Simulation summary

formula; space group; system; method; remark; result; experimental value
C4Hf2SnTi; P3m1, no. 156; -; GGA-PBEsol; doubtful; "mean clamped-ion dielectric constant 13.38; n_∞ (orientational average) 3.658"; -
B3In2N5; I-4m2, no. 119; under 2 GPa pressure; AM05; doubtful; "mean clamped-ion dielectric constant 8.283; n_∞ (orientational average) 2.878"; -
Mg2PbSe4; I-42m, no. 121; -; r²SCAN; doubtful; "mean clamped-ion dielectric constant 6.654; n_∞ (orientational average) 2.580"; -
ordered Ga0.25Al0.75As; R3m, no. 160; -; GGA-PBEsol; doubtful; "mean clamped-ion dielectric constant 10.56; n_∞ (orientational average) 3.250"; Ga0.25Al0.75As (alloy, F-43m): refractive index = 3.08 (film, at 1310 nm, m-line grating coupling)
CdORb2Se2Zn; Cm, no. 8; -; r²SCAN; -; "mean clamped-ion dielectric constant 4.447; n_∞ (orientational average) 2.109"; -
AuBaNaSeTe; P2, no. 3; -; r2SCAN+D3(BJ); -; "mean clamped-ion dielectric constant 5.374; n_∞ (orientational average) 2.318"; -
ordered Cs0.5Na0.5MgAs; P4mm, no. 99; -; GGA-PBEsol; doubtful; "mean clamped-ion dielectric constant 7.936; average lattice thermal conductivity at 300 K 1.719 W/(m·K); phonon thermal conductivity perpendicular to the c-axis at 300 K 2.289 W/(m·K); phonon thermal conductivity along the c-axis at 300 K 0.578 W/(m·K); isotropic average of the lattice thermal conductivity tensor at 300 K in the absence of isotopic disorder 1.737 W/(m·K); n_∞ (orientational average) 2.817"; -
Cl2I4SnZr; P-1, no. 2; -; r²SCAN; -; "mean clamped-ion dielectric constant 6.303; n_∞ (orientational average) 2.511"; -